1. cerium uranium oxide CeUO5 in C2/c: r2SCAN electric field gradient (EFG) V_zz at cerium nuclei -11.3 ×10²¹ V/m², asymmetry parameter of the electric field gradient at Ce 0.79, electric field gradient (EFG) V_zz at uranium nuclei -49.0 ×10²¹ V/m², asymmetry parameter of the electric field gradient at U 0.71